| compound | symmetry | system | functional | remark | result |
|---|---|---|---|---|---|
| Ba3Bi2O8 | R-3m | - | r2SCAN+rVV10 | - | theoretical density 6.71 g/cm³; energy above the convex hull of competing phases 117 meV/atom; E<sub>coh</sub> 4.63 eV per atom |
| GaN(0001)/HfZn<sub>2</sub> interface | - | - | r2SCAN with HSE06 band edges | this method failed its lab check | electron barrier height 0.42 eV; hole barrier height 2.73 eV |
| CaPuI<sub>6</sub> | R-3 | - | r2SCAN+rVV10 | - | valence band effective density of states N<sub>v</sub> at room temperature 1e+20 per cm³; energy offset ΔE to the next same-spin valence band 0.02 eV; magnitude of the VBM offset between spin channels 0.18 eV |
| Pd<sub>5</sub>SnTe | P4/mmm | - | r2SCAN | - | ω<sub>p</sub> 4.88 eV; rms electron group velocity at E<sub>F</sub> 5.28 ×10⁵ m/s; electrical resistivity times electron MFP 11.5 ×10⁻¹⁶ Ω m²; minimum plasma frequency 4.86 eV; largest principal plasma frequency 4.91 eV; ρ<sub>0λ</sub> along the best axis 11.1 ×10⁻¹⁶ Ω m² |
| Ca<sub>3</sub>Te<sub>2</sub>Se | P-3m1 | - | r2SCAN+rVV10 | - | mean atoms-in-molecules (AIM) charge on Ca 1.48 e; mean atoms-in-molecules (AIM) charge on Te -1.46 e; mean atoms-in-molecules (AIM) charge on Se -1.52 e |
| Cu<sub>2</sub>MgO<sub>4</sub> | R3m | - | r2SCAN | - | computed electronic band gap 0.00 eV |
| RaEuCl<sub>4</sub> | P4/mmm | - | r2SCAN+rVV10 | - | m<sub>e</sub>* 0.49 m0 |
| SrSnGeO5 | C2/c | neutral O interstitial, 32-atom cell | PBEsol | - | displacement d<sub>max</sub> of the most displaced host atom 0.332 Å |
| cubic Li<sub>2</sub>S(111)/triclinic Bi<sub>4</sub>O<sub>7</sub>(010) heterostructure | - | - | r2SCAN+rVV10 with HSE06 band edges | - | VBO (film relative to the substrate) 0.38 eV; CBO (film relative to the substrate) 2.61 eV |
| Cd<sub>2</sub>ZnS<sub>3</sub> | Imm2 | S<sub>Cd</sub>, in the growth regime where the defect forms most readily | r2SCAN with HSE06 band edges | - | formation energy (charge +3, Fermi level at VBM) 1.83 eV; formation energy (charge +2, Fermi level at VBM) 1.25 eV; formation energy (charge +1, Fermi level at VBM) 1.39 eV; formation energy (charge 0, Fermi level at VBM) 1.97 eV; formation energy (charge -1, Fermi level at VBM) 4.02 eV; formation energy (charge -2, Fermi level at VBM) 5.82 eV |
| CrPd<sub>2</sub>Ag | P4/mmm | - | rVV10 | - | magnetocrystalline anisotropy energy density (positive for an easy axis) 0.184 MJ/m³; m<sub>L</sub> (most magnetic element) 0.016 Bohr magnetons; Poisson's ratio from the Hill-averaged bulk and shear moduli 0.313; longitudinal sound velocity v<sub>l</sub> (polycrystalline) 4.616 km s⁻¹; aggregate shear-wave velocity V<sub>S</sub> 2.407 km s⁻¹; Debye temperature from elastic constants 318.7 K |
| Mg8B5N10I | Imma | N on B's site, site 8h at 0 0.04 0.65 | r2SCAN with HSE06 band edges | further charges may be stable | number of unpaired electrons in the +2 charge state 0.00; number of unpaired electrons in the +1 charge state 1; number of unpaired electrons in the 0 charge state 0.00 |
| amorphous In2O3 | - | C on O's site, mean over sites, Fermi level at the valence band's top, against graphite and O2 molecules | r2SCAN | the same calculation in HSE06 failed its lab check; a learned potential made the glass; only 2 of 6 sites gave a value | ΔH<sub>f</sub> of the defect, charge state +2 1.98 eV |
| YAuS<sub>2</sub> | R-3m | - | HSE06 | - | computed E<sub>g</sub>^dir 3.51 eV; computed SOC-corrected band gap 2.59 eV; computed lowest direct energy gap with spin–orbit effects 3.42 eV |
| ScTi<sub>2</sub>NiIr<sub>2</sub>Al<sub>3</sub> | Amm2 | - | r2SCAN | - | modulus of rigidity 77.3 GPa; Young's modulus of elasticity 201 GPa; ν 0.30; theoretical density 8.05 g/cm³; K 165 GPa; elastic anisotropy index Aᵁ 0.27 |
| Cs<sub>2</sub>AgScCl<sub>6</sub> | Fm-3m | - | r2SCAN+rVV10 | - | mean atomic volume 27.9 Å3/atom |